DFT results

orthorhombic ruthenium gold nickel silicide (RuAuNi4Si6) [Pmm2]; OFR2; unit cell volume 149.4 Å³; number of formula units Z 1
monoclinic Sn2Ge2SeSTe2 [Pm]; r2SCAN+rVV10; unit cell volume 220.4 Å³; number of formula units Z 1; volume per atom 27.55 Å³
rhombohedral Ga4B3Sb7 [R3]; DFT-PBEsol; conventional cell volume (hexagonal axes, 42 atoms) 983.3 Å³; volume per atom 23.41 Å³
trigonal HfNbCSn [P-3m1]; DFT-PBEsol; unit cell volume (8 atoms) 129.8 Å³
tetragonal intermetallic Hf2TaIr [P4/mmm]; DFT-r2SCAN; unit-cell volume 74.20 Å³; number of formula units Z 1
trigonal Mg3Zn2CdS3Se3 [P31m]; SevenNet-l3i5+D3(BJ) (machine-learned potential); unit-cell volume (12 atoms) 281.9 Å³
double perovskite Ba2MnReO6; PBE+U; cell volume (40 atoms) 563.6 Å³; volume per atom 14.09 Å³
cubic intermetallic Ti3Co5 [Im-3m]; DFT-r2SCAN; volume of the conventional unit cell 201.6 Å³; number of atoms in the cell 16